DFT results

* VRh2 (Pnma): r2SCAN interband part of Im ε(ω) at a photon energy of 3 eV 33, interband part of Im ε(ω) at a photon energy of 5 eV 8.7
* Pt2YCa (No. 123): r2SCAN interband part of Im ε(ω) at a photon energy of 3 eV 5.9, interband part of Im ε(ω) at a photon energy of 5 eV 6.7
* Al5Rh4Co (No. 123): r2SCAN interband part of Im ε(ω) at a photon energy of 3 eV 12, interband part of Im ε(ω) at a photon energy of 5 eV 5.6
* inverse Heusler GaRhMn2: r2SCAN interband part of Im ε(ω) at a photon energy of 0.5 eV 40, interband part of Im ε(ω) at a photon energy of 0.75 eV 21, interband part of Im ε(ω) at a photon energy of 1 eV 13, interband part of Im ε(ω) at a photon energy of 1.25 eV 15, interband part of Im ε(ω) at a photon energy of 1.5 eV 15, interband part of Im ε(ω) at a photon energy of 2 eV 15
* Zn13Cu (No. 12): r2SCAN interband part of Im ε(ω) at a photon energy of 3 eV 12, interband part of Im ε(ω) at a photon energy of 5 eV 2.4
* Zn4LaCa3 (No. 123): r2SCAN interband part of Im ε(ω) at a photon energy of 3 eV 5.7, interband part of Im ε(ω) at a photon energy of 5 eV 4.0
* CuNi2Zr (No. 59): r2SCAN interband part of Im ε(ω) at a photon energy of 0.5 eV 41, interband part of Im ε(ω) at a photon energy of 0.75 eV 36, interband part of Im ε(ω) at a photon energy of 1 eV 33, interband part of Im ε(ω) at a photon energy of 1.25 eV 30, interband part of Im ε(ω) at a photon energy of 1.5 eV 27, interband part of Im ε(ω) at a photon energy of 2 eV 25
* tetragonal NiMo2B2: r2SCAN interband part of Im ε(ω) at a photon energy of 0.5 eV 65, interband part of Im ε(ω) at a photon energy of 0.75 eV 42, interband part of Im ε(ω) at a photon energy of 1 eV 37, interband part of Im ε(ω) at a photon energy of 1.25 eV 36, interband part of Im ε(ω) at a photon energy of 1.5 eV 34, interband part of Im ε(ω) at a photon energy of 2 eV 24
* ordered Sr0.5Ca0.5Sn3 (No. 187): r2SCAN interband part of Im ε(ω) at a photon energy of 3 eV 14, interband part of Im ε(ω) at a photon energy of 5 eV 5.2
* Sc6Ni2Ge (Immm): r2SCAN interband part of Im ε(ω) at a photon energy of 3 eV 13, interband part of Im ε(ω) at a photon energy of 5 eV 7.8
* BaAgTe2S4 (I-42m): r²SCAN+rVV10 interband part of Im ε(ω) at a photon energy of 0.5 eV 33, interband part of Im ε(ω) at a photon energy of 0.75 eV 46, interband part of Im ε(ω) at a photon energy of 1 eV 55, interband part of Im ε(ω) at a photon energy of 1.25 eV 22, interband part of Im ε(ω) at a photon energy of 1.5 eV 12, interband part of Im ε(ω) at a photon energy of 2 eV 8.8
* ZnAu5 (No. 123): r2SCAN interband part of Im ε(ω) at a photon energy of 0.5 eV 65, interband part of Im ε(ω) at a photon energy of 0.75 eV 40, interband part of Im ε(ω) at a photon energy of 1 eV 21, interband part of Im ε(ω) at a photon energy of 1.25 eV 8.9, interband part of Im ε(ω) at a photon energy of 1.5 eV 5.0, interband part of Im ε(ω) at a photon energy of 2 eV 2.1
* ZrIr4Zn2Ge (P4/mmm): r2SCAN interband part of Im ε(ω) at a photon energy of 3 eV 20, interband part of Im ε(ω) at a photon energy of 5 eV 13
* Sn2RhNi (No. 26): r2SCAN interband part of Im ε(ω) at a photon energy of 0.5 eV 39, interband part of Im ε(ω) at a photon energy of 0.75 eV 43, interband part of Im ε(ω) at a photon energy of 1 eV 35, interband part of Im ε(ω) at a photon energy of 1.25 eV 29, interband part of Im ε(ω) at a photon energy of 1.5 eV 24, interband part of Im ε(ω) at a photon energy of 2 eV 17
* In3Te (No. 59): r²SCAN+rVV10 interband part of Im ε(ω) at a photon energy of 0.5 eV 67, interband part of Im ε(ω) at a photon energy of 0.75 eV 71, interband part of Im ε(ω) at a photon energy of 1 eV 60, interband part of Im ε(ω) at a photon energy of 1.25 eV 54, interband part of Im ε(ω) at a photon energy of 1.5 eV 53, interband part of Im ε(ω) at a photon energy of 2 eV 32
* Sn2In3Ba2 (No. 12): r2SCAN interband part of Im ε(ω) at a photon energy of 3 eV 15, interband part of Im ε(ω) at a photon energy of 5 eV 4.5
* AlPd2Sr2 (No. 15): r2SCAN interband part of Im ε(ω) at a photon energy of 3 eV 5.4, interband part of Im ε(ω) at a photon energy of 5 eV 3.9
* Au3AgSr2As4 (No. 115): r2SCAN interband part of Im ε(ω) at a photon energy of 3 eV 11, interband part of Im ε(ω) at a photon energy of 5 eV 7.3
* TaZrLaN3 (No. 11): r2SCAN interband part of Im ε(ω) at a photon energy of 0.5 eV 30, interband part of Im ε(ω) at a photon energy of 0.75 eV 21, interband part of Im ε(ω) at a photon energy of 1 eV 15, interband part of Im ε(ω) at a photon energy of 1.25 eV 14, interband part of Im ε(ω) at a photon energy of 1.5 eV 16, interband part of Im ε(ω) at a photon energy of 2 eV 8.9
* In2ZnMgLa (No. 119): r2SCAN interband part of Im ε(ω) at a photon energy of 0.5 eV 50, interband part of Im ε(ω) at a photon energy of 0.75 eV 43, interband part of Im ε(ω) at a photon energy of 1 eV 37, interband part of Im ε(ω) at a photon energy of 1.25 eV 31, interband part of Im ε(ω) at a photon energy of 1.5 eV 25, interband part of Im ε(ω) at a photon energy of 2 eV 19
* ordered Hf0.25Zr0.75Rh (No. 123): r2SCAN interband part of Im ε(ω) at a photon energy of 0.5 eV 41, interband part of Im ε(ω) at a photon energy of 0.75 eV 26, interband part of Im ε(ω) at a photon energy of 1 eV 20, interband part of Im ε(ω) at a photon energy of 1.25 eV 15, interband part of Im ε(ω) at a photon energy of 1.5 eV 12, interband part of Im ε(ω) at a photon energy of 2 eV 9.3
* BaCu (Pnma): r2SCAN interband part of Im ε(ω) at a photon energy of 0.5 eV 46, interband part of Im ε(ω) at a photon energy of 0.75 eV 43, interband part of Im ε(ω) at a photon energy of 1 eV 30, interband part of Im ε(ω) at a photon energy of 1.25 eV 23, interband part of Im ε(ω) at a photon energy of 1.5 eV 16, interband part of Im ε(ω) at a photon energy of 2 eV 10
* CuNiAs2 (No. 164): r2SCAN interband part of Im ε(ω) at a photon energy of 0.5 eV 40, interband part of Im ε(ω) at a photon energy of 0.75 eV 39, interband part of Im ε(ω) at a photon energy of 1 eV 44, interband part of Im ε(ω) at a photon energy of 1.25 eV 50, interband part of Im ε(ω) at a photon energy of 1.5 eV 44, interband part of Im ε(ω) at a photon energy of 2 eV 21
* CuLaPF (No. 129): r2SCAN interband part of Im ε(ω) at a photon energy of 0.5 eV 8.5, interband part of Im ε(ω) at a photon energy of 0.75 eV 4.8, interband part of Im ε(ω) at a photon energy of 1 eV 3.3, interband part of Im ε(ω) at a photon energy of 1.25 eV 2.5, interband part of Im ε(ω) at a photon energy of 1.5 eV 2.1, interband part of Im ε(ω) at a photon energy of 2 eV 9.3